Simulation summary

Q: What does HSE06 give for Ti2FeIr2PdAl2 in P-4m2?
A: The calculated band gap Eg is 0.00 eV.

Q: What does HSE06 give for Al2SSe2 in Cc?
A: The calculated band gap Eg is 3.69 eV.